Simulation summary

With optB88-vdW, we obtain for löllingite-type ruthenium diarsenide a unit cell volume (Z = 2) of 103.7 Å³.